Within rev-vdW-DF2, C1 O1 [Pnma] (at 2 GPa) is found to have an electron effective mass of 1.13 m_e.

Within PBEsol+DMFT at 600 K with a fixed double counting, paramagnetic, intermetallic CoNi<sub>2</sub>Zn [Fm-3m] (double counting: fixed, kelvin: 600) is found to have a DMFT bandgap E<sub>g</sub> in the PM phase of 0.0 eV, a maximum persistent local magnetic moment along one axis in the paramagnetic state (DMFT) of 1.70 Bohr magnetons and a max. local √⟨m_z²⟩ (DMFT) of 1.87 Bohr magnetons.

Na3Y2CrO6 [C2/m] was studied in r2SCAN+U, where its shortest Cr–O distance equals 2.07 Å, its shortest Y–O distance equals 2.26 Å and its shortest Na–O distance equals 2.36 Å.

Within BLYP+D3(BJ), C16H48Ge4Tl2P2 [P-1] is found to have an electron effective mass of 0.58 m_e.

C<sub>4</sub>H<sub>9</sub>NO<sub>2</sub> [C2/c] was studied in DFT-HSE06, where its computed minimum direct band gap equals 6.81 eV and its computed band gap including spin-orbit coupling equals 6.79 eV.

Within DFT-r2SCAN, thallium aluminum chromium selenide (Tl<sub>3</sub>AlCr<sub>2</sub>Se<sub>6</sub>) [C2/m] is found to have a m(Al) of 0.05 Bohr magnetons and a m(Cr) of 2.98 Bohr magnetons.

the intermetallic AuZnAl(211) surface [F-43m] was studied in DFT-r2SCAN (remark: perhaps lowered by a distortion), where its surface formation energy equals 1.0 J m⁻².

C15 LaIr<sub>2</sub> was studied in PBEsol+SOC, where its superconducting gap Δ equals 0.093 meV, its London penetration length equals 110 nm, its coherence length equals 370 nm, its electronic specific heat coefficient γ including electron-phonon enhancement equals 6.4 mJ/(K² mol of formula units), its N(E<sub>F</sub>) for both spins equals 0.61 per eV per atom and its plasma frequency equals 2.3 eV.

intermetallic La<sub>2</sub>Ir<sub>2</sub>Au [Immm] was studied in DFT-r2SCAN, where its interband imaginary permittivity ε″ at 0.5 eV equals 43, its interband imaginary permittivity ε″ at 0.75 eV equals 40, its interband imaginary permittivity ε″ at 1 eV equals 27, its interband imaginary permittivity ε″ at 1.25 eV equals 19, its interband imaginary permittivity ε″ at 1.5 eV equals 22 and its interband imaginary permittivity ε″ at 2 eV equals 14.

SrFe2P2 [I4/mmm] was studied in DFT-r2SCAN, where its logarithmic volume derivative of the magnetic moment equals 1.28 and its bulk modulus (K) equals 60.4 GPa.

ordered Ba<sub>0.5</sub>Sr<sub>0.5</sub>O [P4/mmm] was studied in DFT-r2SCAN, where its ΔE<sub>hull</sub> equals 52 meV per atom, its cohesive energy equals 5.19 eV per atom and its crystal density equals 5.51 g/cm3.

PtPb2 [Fm-3m] (on the lattice of PtIn2) was studied in DFT-r2SCAN, where its lowest q = 0 optical phonon frequency ν<sub>opt</sub> (minus sign if imaginary) equals 128.6 cm⁻¹.